DFT results

crystal; space group; system; theory; remark; density of states mass of all valleys at 300 K [m_e]; effective density of states at 300 K [×10¹⁹ per cm³]; modelled Seebeck coefficient at 1e18 per cm3 at 300 K [μV/K]; modelled highest power factor at 300 K [μW/(cm K²)]; electronic permittivity; static permittivity
Al₇BN₈; Cm; holes in the valence band; PBEsol on HSE06 bands; -; 1.9; 6.5; 520; 15; 4.20; 8.9
zinc-blende cadmium(II) sulfide; -; holes in the valence band; PBEsol on HSE06 bands + spin-orbit coupling; The power factor isn't converged with the carriers' mesh of wavevectors; 1.6; 5.2; 530; 11; 5.30; 9.2